Calculated properties

crystal	space group	method	volume [A^3/atom]
NbO2F	P-1	r²SCAN	15.2